Computed values

| compound | space group | system | method | result |
|---|---|---|---|---|
| Cl<sub>9</sub>Cs<sub>3</sub>Mn<sub>2</sub>Zn | R3m, No. 160 | - | HSE06 | theoretical minimum direct energy gap 4.58 eV |
| CrPtRh<sub>6</sub> | P4/mmm, No. 123 | - | r2SCAN | d ln M/d ln V 2.84; B 250 GPa |
| BrCsO<sub>6</sub>Pd | P312, No. 149 | fixed CsPdO<sub>6</sub>I cell | PBEsol | min. optical phonon freq. at Γ (imag. as negative) 46.08 cm-1 |
| Mo<sub>3</sub>Nb<sub>2</sub>Ta | I4/mmm, No. 139 | - | r2SCAN | lattice parameter a 4.553 Å; c 19.28 Å; density 10.88 g/cm^3; mean NN distance 2.784 Å |